When Cs2CdGeCl6 in Fm-3m is calculated with r²SCAN+rVV10 shifted to the HSE06 gap, the long-wavelength refractive index is 1.96, the electronic contribution to the dielectric constant is 3.85, the refractive index at 589 nm is 2.05, the Abbe number Vd is 13, the threshold energy for direct absorption of 1 per micrometer is 3.53 eV and the calculated absorption edge offset above Eg is 0.87 eV.
We ran r²SCAN+rVV10 shifted to the HSE06 gap on C36H36Fe2O2S2Sn in P1 and found that its long-wavelength refractive index is 1.80, its electronic contribution to the dielectric constant is 3.24, its refractive index at 589 nm is 1.83, its birefringence in the long-wavelength limit is 0.129, its optical birefringence at 589 nm is 0.146 and its Abbe number Vd is 32.
Measurements on MgH2 (P42/mnm) find a refractive index of 1.95 (at 589 nm, middle principal value). We ran r²SCAN shifted to the HSE06 gap on MgH2 in Pnma and found that its long-wavelength refractive index is 2.17, its electronic contribution to the dielectric constant is 4.70, its refractive index at 589 nm is 2.25, its birefringence in the long-wavelength limit is 0.021, its optical birefringence at 589 nm is 0.026 and its Abbe number Vd is 19.
When strontium osmium fluoride (SrOsF6) in P-1 is calculated with r²SCAN shifted to the HSE06 gap, the long-wavelength refractive index is 1.64, the electronic contribution to the dielectric constant is 2.69, the refractive index at 589 nm is 1.66, the birefringence in the long-wavelength limit is 0.066, the optical birefringence at 589 nm is 0.070 and the threshold energy for direct absorption of 1 per micrometer is 3.77 eV.